Computed values

| compound | space group | system | functional | formation energy per atom [eV atom⁻¹] |
|---|---|---|---|---|
| V₄C₂SnGe | P6̄m2 | 1/1 superlattice | PET-MAD-S 1.6 (machine-learned potential) | -0.5 |